First-principles data

Task: estimate the DFT-r2SCAN result for tetragonal KAuSe2 (P4/mbm, #127).
Answer: magnetic moment per atom 0.00 μB per atom

Q: What does r²SCAN+U give for monoclinic Ba2CoSiO6 (P2_1, #4)?
A: The magnetic moment per atom is 0.00 μB per atom.

Task: estimate the DFT-r2SCAN result for monoclinic CsNaMgO2 (C2/c, #15).
Answer: magnetic moment per atom 0.00 μB per atom

Task: estimate the r²SCAN+rVV10 result for trigonal nickel(II) iodide (P-3m1, #164).
Answer: magnetic moment per atom 0.00 μB per atom

Task: estimate the rev-vdW-DF2 result for tetragonal AsBr5Cl4 (I-4, #82).
Answer: magnetic moment per atom 0.00 μB per atom

Q: What does r²SCAN+rVV10 give for hexagonal antimony arsenide (P6_3mc, #186)?
A: The magnetic moment per atom is 0.00 μB per atom.

Q: What does DFT-PBE give for orthorhombic hafnium oxydifluoride (Pca2_1, #29)?
A: The magnetic moment per atom is 0.00 μB per atom.

Q: What does DFT-r2SCAN give for Si7B6O23 (Ima2)?
A: The magnetic moment per atom is 0.00 μB per atom.

Q: What does DFT-r2SCAN give for orthorhombic Li2TiTeO6 (Pnn2, #34)?
A: The magnetic moment per atom is 0.00 μB per atom.

Task: estimate the DFT-r2SCAN result for PaN (Fm-3m).
Answer: magnetic moment per atom 0.00 μB per atom

Task: estimate the DFT-r2SCAN result for RhSbP (P21/c).
Answer: magnetic moment per atom 0.00 μB per atom

Task: estimate the HSE06+D3 result for tetragonal ZrP2S6 (P4_2/m, #84).
Answer: magnetic moment per atom 0.00 μB per atom

Task: estimate the r²SCAN+rVV10 result for orthorhombic RbNbWO6 (Imma, #74).
Answer: magnetic moment per atom 0.00 μB per atom

Q: What does DFT-r2SCAN give for orthorhombic AgCrZrS4 (Imma, #74)?
A: The magnetic moment per atom is 0.00 μB per atom.

Task: estimate the DFT-HSE06 result for K4MgZnO4 (I222).
Answer: magnetic moment per atom 0.00 μB per atom

Task: estimate the DFT-HSE06 result for tetragonal KLi2PS4 (I-42m, #121).
Answer: magnetic moment per atom 0.00 μB per atom